First-principles data

When Y8Ge3PSe4 [R-3m] is calculated with r2SCAN meta-GGA, the unscreened plasma energy of free electrons is 2.83 eV, the least unscreened plasma energy over polarisations is 2.74 eV, the lowest plasmon is 15.95 eV, the sunlight absorbed by an opaque piece is 64 %, the daylight through a 10 nm film is 44 % and the width of hyperbolic range is 0.00 eV.
We ran r2SCAN meta-GGA on Y2Ru3Pd [R-3m] and found that its unscreened plasma energy of free electrons is 3.46 eV, its least unscreened plasma energy over polarisations is 1.44 eV, its lowest plasmon is 9.92 eV, its plasmonic quality −ε1/ε2 at 633 nm is 0.31, its sunlight absorbed by an opaque piece is 33 % and its daylight through a 10 nm film is 14 %.
When Ag₅Ca₆Pt [Cmmm, No. 65] is calculated with r2SCAN meta-GGA, the unscreened plasma energy of free electrons is 5.52 eV, the least unscreened plasma energy over polarisations is 5.45 eV, the lowest plasmon is 10.43 eV, the plasmonic quality −ε1/ε2 at 633 nm is 1.2, the sunlight absorbed by an opaque piece is 31 % and the daylight through a 10 nm film is 50 %.
When La2Pt2Si [Immm] is calculated with r2SCAN meta-GGA, the unscreened plasma energy of free electrons is 3.07 eV, the least unscreened plasma energy over polarisations is 2.51 eV, the lowest plasmon is 12.68 eV, the sunlight absorbed by an opaque piece is 46 %, the daylight through a 10 nm film is 27 % and the width of hyperbolic range is 0.00 eV.
We ran r2SCAN meta-GGA on La5YAu6 [Immm] and found that its unscreened plasma energy of free electrons is 4.26 eV, its least unscreened plasma energy over polarisations is 4.10 eV, its lowest plasmon is 11.82 eV, its plasmonic quality −ε1/ε2 at 633 nm is 0.30, its sunlight absorbed by an opaque piece is 37 % and its daylight through a 10 nm film is 34 %.
When HoPt₂Si [Pnma, No. 62] is calculated with r2SCAN meta-GGA, the unscreened plasma energy of free electrons is 2.92 eV, the least unscreened plasma energy over polarisations is 2.37 eV, the lowest plasmon is 18.45 eV, the sunlight absorbed by an opaque piece is 49 %, the daylight through a 10 nm film is 23 % and the width of hyperbolic range is 0.00 eV.
We ran r2SCAN meta-GGA on Rh2CuZn3 [P4/mmm] and found that its unscreened plasma energy of free electrons is 5.62 eV, its least unscreened plasma energy over polarisations is 4.97 eV, its lowest plasmon is 12.99 eV, its plasmonic quality −ε1/ε2 at 633 nm is 0.23, its sunlight absorbed by an opaque piece is 38 % and its daylight through a 10 nm film is 24 %.
When Pd2CuAl [Fm-3m] is calculated with r2SCAN meta-GGA, the unscreened plasma energy of free electrons is 7.41 eV, the lowest plasmon is 15.52 eV, the plasmonic quality −ε1/ε2 at 633 nm is 0.67, the sunlight absorbed by an opaque piece is 30 %, the daylight through a 10 nm film is 39 % and the mean interband ε2 from 800 to 2500 nm is 14.
When Ca₂LaPd₂ [P2₁/m, No. 11] is calculated with r2SCAN meta-GGA, the unscreened plasma energy of free electrons is 2.41 eV, the least unscreened plasma energy over polarisations is 2.07 eV, the lowest plasmon is 9.30 eV, the plasmonic quality −ε1/ε2 at 633 nm is 0.34, the sunlight absorbed by an opaque piece is 45 % and the daylight through a 10 nm film is 41 %.
We ran r2SCAN meta-GGA on Ba₂P₃Pd₇Zn [I4̄m2, No. 119] and found that its unscreened plasma energy of free electrons is 3.45 eV, its least unscreened plasma energy over polarisations is 1.76 eV, its lowest plasmon is 12.18 eV, its sunlight absorbed by an opaque piece is 45 %, its daylight through a 10 nm film is 33 % and its width of hyperbolic range is 0.00 eV.
When NiPt₃Rh₄ [I4/mmm, No. 139] is calculated with r2SCAN meta-GGA, the unscreened plasma energy of free electrons is 6.55 eV, the least unscreened plasma energy over polarisations is 6.25 eV, the plasmonic quality −ε1/ε2 at 633 nm is 0.95, the sunlight absorbed by an opaque piece is 20 %, the daylight through a 10 nm film is 13 % and the width of hyperbolic range is 0.00 eV.
When BiEr₅Pt₂ [I4/mcm, No. 140] is calculated with r2SCAN meta-GGA, the unscreened plasma energy of free electrons is 1.98 eV, the least unscreened plasma energy over polarisations is 1.91 eV, the lowest plasmon is 13.68 eV, the plasmonic quality −ε1/ε2 at 633 nm is 0.17, the sunlight absorbed by an opaque piece is 47 % and the daylight through a 10 nm film is 37 %.
When AuSnSrZn₂ [Imm2, No. 44] is calculated with r2SCAN meta-GGA, the unscreened plasma energy of free electrons is 5.52 eV, the least unscreened plasma energy over polarisations is 5.08 eV, the lowest plasmon is 11.63 eV, the plasmonic quality −ε1/ε2 at 633 nm is 0.51, the sunlight absorbed by an opaque piece is 36 % and the daylight through a 10 nm film is 27 %.
We ran r2SCAN meta-GGA on Mg2Cu3Ge [R-3m] and found that its unscreened plasma energy of free electrons is 6.10 eV, its least unscreened plasma energy over polarisations is 5.99 eV, its lowest plasmon is 15.10 eV, its plasmonic quality −ε1/ε2 at 633 nm is 0.95, its sunlight absorbed by an opaque piece is 29 % and its daylight through a 10 nm film is 22 %.
We ran r2SCAN meta-GGA on ScHf3Al8 [R3m] and found that its unscreened plasma energy of free electrons is 2.52 eV, its lowest plasmon is 16.61 eV, its sunlight absorbed by an opaque piece is 40 %, its daylight through a 10 nm film is 13 %, its width of hyperbolic range is 0.00 eV and its mean interband ε2 from 800 to 2500 nm is 38.
We ran r2SCAN meta-GGA on Ba₂CuP₂Pd [P6̄m2, No. 187] and found that its unscreened plasma energy of free electrons is 3.29 eV, its least unscreened plasma energy over polarisations is 0.18 eV, its lowest plasmon is 11.87 eV, its sunlight absorbed by an opaque piece is 60 %, its daylight through a 10 nm film is 49 % and its width of hyperbolic range is 0.43 eV.
We ran r2SCAN meta-GGA on HoPd2Sn [Fm-3m] and found that its unscreened plasma energy of free electrons is 4.59 eV, its lowest plasmon is 13.02 eV, its plasmonic quality −ε1/ε2 at 633 nm is 0.45, its sunlight absorbed by an opaque piece is 43 %, its daylight through a 10 nm film is 39 % and its mean interband ε2 from 800 to 2500 nm is 29.
When InTaS2 [P-6m2] is calculated with r2SCAN meta-GGA, the unscreened plasma energy of free electrons is 3.79 eV, the least unscreened plasma energy over polarisations is 2.92 eV, the lowest plasmon is 19.82 eV, the sunlight absorbed by an opaque piece is 51 %, the daylight through a 10 nm film is 52 % and the width of hyperbolic range is 0.26 eV.
When Ca3Pd2In3 [P-62m] is calculated with r2SCAN meta-GGA, the unscreened plasma energy of free electrons is 4.45 eV, the least unscreened plasma energy over polarisations is 3.59 eV, the lowest plasmon is 6.79 eV, the plasmonic quality −ε1/ε2 at 633 nm is 0.73, the sunlight absorbed by an opaque piece is 30 % and the daylight through a 10 nm film is 36 %.
When As₂PSSc₄ [P2/m, No. 10] is calculated with r2SCAN meta-GGA, the unscreened plasma energy of free electrons is 3.97 eV, the lowest plasmon is 18.02 eV, the sunlight absorbed by an opaque piece is 61 %, the daylight through a 10 nm film is 39 %, the width of hyperbolic range is 0.00 eV and the mean interband ε2 from 800 to 2500 nm is 3.6.
When AuPdZn₅ [P4/mmm, No. 123] is calculated with r2SCAN meta-GGA, the unscreened plasma energy of free electrons is 7.96 eV, the least unscreened plasma energy over polarisations is 6.66 eV, the lowest plasmon is 11.71 eV, the plasmonic quality −ε1/ε2 at 633 nm is 1.4, the sunlight absorbed by an opaque piece is 19 % and the daylight through a 10 nm film is 31 %.
When CuGa₂NiRh₄ [P4/mmm, No. 123] is calculated with r2SCAN meta-GGA, the unscreened plasma energy of free electrons is 4.82 eV, the least unscreened plasma energy over polarisations is 4.73 eV, the lowest plasmon is 17.12 eV, the plasmonic quality −ε1/ε2 at 633 nm is 0.18, the sunlight absorbed by an opaque piece is 39 % and the daylight through a 10 nm film is 21 %.
When Au3In2 [P-3m1] is calculated with r2SCAN meta-GGA, the unscreened plasma energy of free electrons is 6.93 eV, the least unscreened plasma energy over polarisations is 6.36 eV, the lowest plasmon is 10.20 eV, the plasmonic quality −ε1/ε2 at 633 nm is 0.93, the sunlight absorbed by an opaque piece is 24 % and the daylight through a 10 nm film is 22 %.
When ordered LaGa₁.₅Al₂.₅ [P4̄m2, No. 115] is calculated with r2SCAN meta-GGA, the unscreened plasma energy of free electrons is 4.69 eV, the least unscreened plasma energy over polarisations is 4.47 eV, the lowest plasmon is 13.53 eV, the plasmonic quality −ε1/ε2 at 633 nm is 0.24, the sunlight absorbed by an opaque piece is 35 % and the daylight through a 10 nm film is 18 %.
When Al₂Au₅La [Immm, No. 71] is calculated with r2SCAN meta-GGA, the unscreened plasma energy of free electrons is 4.88 eV, the least unscreened plasma energy over polarisations is 4.47 eV, the lowest plasmon is 10.58 eV, the plasmonic quality −ε1/ε2 at 633 nm is 0.93, the sunlight absorbed by an opaque piece is 32 % and the daylight through a 10 nm film is 31 %.
We ran r2SCAN meta-GGA on Ge₂Ho₂Mg [P4/mbm, No. 127] and found that its unscreened plasma energy of free electrons is 2.77 eV, its least unscreened plasma energy over polarisations is 2.42 eV, its lowest plasmon is 15.02 eV, its sunlight absorbed by an opaque piece is 53 %, its daylight through a 10 nm film is 22 % and its width of hyperbolic range is 0.00 eV.
We ran r2SCAN meta-GGA on AlMgSr [Pnma, No. 62] and found that its unscreened plasma energy of free electrons is 2.99 eV, its least unscreened plasma energy over polarisations is 2.39 eV, its lowest plasmon is 10.77 eV, its plasmonic quality −ε1/ε2 at 633 nm is 0.62, its sunlight absorbed by an opaque piece is 39 % and its daylight through a 10 nm film is 30 %.
We ran r2SCAN meta-GGA on AuIr₂Sc₄ [R3̄m, No. 166] and found that its unscreened plasma energy of free electrons is 3.79 eV, its least unscreened plasma energy over polarisations is 3.68 eV, its lowest plasmon is 12.31 eV, its sunlight absorbed by an opaque piece is 48 %, its daylight through a 10 nm film is 27 % and its width of hyperbolic range is 0.00 eV.
When Sc3OsAl3Si2 [P-62m] is calculated with r2SCAN meta-GGA, the unscreened plasma energy of free electrons is 2.12 eV, the least unscreened plasma energy over polarisations is 1.93 eV, the lowest plasmon is 16.91 eV, the sunlight absorbed by an opaque piece is 50 %, the daylight through a 10 nm film is 23 % and the width of hyperbolic range is 0.00 eV.
When CaGaSi [P6̄m2, No. 187] is calculated with r2SCAN meta-GGA, the unscreened plasma energy of free electrons is 4.50 eV, the least unscreened plasma energy over polarisations is 3.55 eV, the lowest plasmon is 13.70 eV, the interband onset is 0.83 eV, the sunlight absorbed by an opaque piece is 54 % and the daylight through a 10 nm film is 43 %.
We ran r2SCAN meta-GGA on Al₂AuCo [P4/mmm, No. 123] and found that its unscreened plasma energy of free electrons is 5.78 eV, its least unscreened plasma energy over polarisations is 3.64 eV, its lowest plasmon is 18.61 eV, its plasmonic quality −ε1/ε2 at 633 nm is 0.06, its sunlight absorbed by an opaque piece is 40 % and its daylight through a 10 nm film is 25 %.
When ordered Ta₂Se₀.₅S₀.₅ [P4mm, No. 99] is calculated with r²SCAN+rVV10, the unscreened plasma energy of free electrons is 2.68 eV, the least unscreened plasma energy over polarisations is 2.03 eV, the lowest plasmon is 22.22 eV, the plasmonic quality −ε1/ε2 at 633 nm is 0.23, the sunlight absorbed by an opaque piece is 43 % and the daylight through a 10 nm film is 31 %.